r²SCAN predicts that zinc-blende GaN (F-43m, No. 216) has an energy relative to the wurtzite structure of 7.03 meV/atom.